Simulation summary

HSE06 with spin–orbit coupling run on Sn2AuAs3 (Cc), CB electrons finished: maximum power factor per unit relaxation time (PF/τ) at 300 K = 9.5 ×10¹⁰ W/(m K² s), maximum power factor per unit relaxation time (PF/τ) at 600 K = 27 ×10¹⁰ W/(m K² s), maximum power factor per unit relaxation time (PF/τ) at 900 K = 52 ×10¹⁰ W/(m K² s)
r2SCAN meta-GGA run on D88 Zr5Si3, neutral Si-site vacancy (V_Si), Si-rich finished: unrelaxed E_form = 4.21 eV
r2SCAN+U run on yttrium nickel manganite (P2_1/c) finished: pressure dependence ∂ν_i/∂P of the highest-frequency vibration = 5.2 cm-1/GPa, mode Grüneisen parameter γ(ω_max) = 1.56, minimum phonon Gruneisen parameter with a low-frequency cutoff of 50 cm-1 = 0.83, volumetric elastic modulus = 194 GPa
r2SCAN meta-GGA run on RuVNb2 (P4/mmm) finished: CIELAB lightness L* = 79, a* (CIELAB colour) = 3, yellowness (b*) = 0.00, chroma in the CIE L*a*b* colour space = 3